Computed values

When SnGe3S2Se2 (space group R3m, No. 160) is calculated with PET-OMat-S (machine-learned potential), the volume of the unit cell (hexagonal axes) is 567.7 Å³ and the number of formula units Z is 3. When YPSe3S (space group P-1, No. 2) is calculated with r2SCAN+rVV10, the volume of the conventional unit cell is 313.0 Å³, the number of formula units Z is 2 and the volume per atom is 26.08 Å³. We ran r2SCAN+rVV10 on AsTe2 (space group C2/m, No. 12) and found that its cell volume (Z = 4) is 353.4 Å³. We ran r2SCAN on Mo4Rh3Pt (space group Fmm2) and found that its unit cell volume (32 atoms) is 468.1 Å³.